r²SCAN gives monoclinic Be(BF4)2 in Cc a total magnetic moment of 0.00 μB per formula unit.
r²SCAN gives rhombohedral Zn3IO6 in R3 a total magnetic moment of 0.00 μB per formula unit.
r²SCAN gives hexagonal K2MgAuAs in P63/mmc a total magnetic moment of 0.00 μB per formula unit.
r²SCAN gives tetragonal CeTa2O6 in P4/mmm (remark: the magnetic order is undecided) a total magnetic moment of 1.13 μB per formula unit.
r²SCAN+U gives trigonal MnBr2 in P-3m1 a total magnetic moment of 0.00 μB per formula unit.
HSEsol gives triclinic Sc4OsBrCl3 in P-1 a total magnetic moment of 0.00 μB per formula unit.
vdW-DF3-opt2 predicts that As2Te2Se in R-3m has a total magnetic moment of 0.00 μB per formula unit.
r²SCAN+rVV10 gives monoclinic C16H14Cl2CuN4S2 in P21/c a total magnetic moment of 1.00 μB per formula unit.
r²SCAN+rVV10 gives monoclinic OsPdAs4 in Pc a total magnetic moment of 0.00 μB per formula unit.
r²SCAN predicts that tetragonal Ca2MnO4 in I4/mmm has a total magnetic moment of 0.00 μB per formula unit.
r²SCANh predicts that B20 FeGe in P213 (remark: in its own antiferromagnetic order) has a total magnetic moment of 0.00 μB per formula unit.
r²SCAN predicts that Sc3ReO in C2/m has a total magnetic moment of 0.00 μB per formula unit.
r²SCAN+rVV10 predicts that monoclinic Pd4Au6Po4Te7 in C2/m has a total magnetic moment of 0.00 μB per formula unit.
r²SCAN+U predicts that orthorhombic CaTi2O4 in Cmcm has a total magnetic moment of 0.00 μB per formula unit.
r²SCAN gives monoclinic RhVO4 in C2/m (remark: the magnetic order is undecided) a total magnetic moment of 0.16 μB per formula unit.
DFT-LDA predicts that monoclinic RuCoGeSi in P21 (remark: another spin order may be lower) has a total magnetic moment of 0.63 μB per formula unit.
GGA-PBEsol predicts that rhombohedral TiNbCo4 in R3m (remark: another spin order may be lower) has a total magnetic moment of 0.92 μB per formula unit.
PBE+U predicts that tetragonal GdPd9Ga2 in I41/amd (remark: another spin order may be lower) has a total magnetic moment of 7.15 μB per formula unit.
r²SCAN gives rhombohedral (H3O)CoBr3 in R3c a total magnetic moment of 0.00 μB per formula unit.
r²SCAN+rVV10 gives monoclinic HgAl2Te4 in C2/m a total magnetic moment of 0.00 μB per formula unit.
r²SCAN+U predicts that cubic Cu3Ti2Os2O12 in Pn-3 has a total magnetic moment of 3.00 μB per formula unit.
r²SCAN+U gives tetragonal Ca3Fe2O5Cl2 in I4/mmm a total magnetic moment of 0.00 μB per formula unit.
r²SCAN+rVV10 predicts that monoclinic SnS2 in P21/c has a total magnetic moment of 0.00 μB per formula unit.
r²SCAN predicts that orthorhombic LaYMnRh2 in Pmmm (remark: another spin order may be lower) has a total magnetic moment of 4.18 μB per formula unit.